First-principles data

Within r2SCANh, ZnBeSe2 (P-4m2) is found to have a cell volume of 79.64 Å³ and a number of formula units Z of 1.
Within r2SCAN+rVV10, antifluorite K2O is found to have a volume of the conventional unit cell of 252.6 Å³, a number of atoms in the cell of 12 and a volume per atom of 21.05 Å³.
Within DFT (r2SCAN), In2AlP3 (P3m1) is found to have a conventional cell volume of 143.6 Å³ and a number of formula units Z of 1.
MgTi2O4 (Fd-3m) was studied in GFN1-xTB (tight binding), where its cell volume V (56 atoms) equals 516.8 Å³.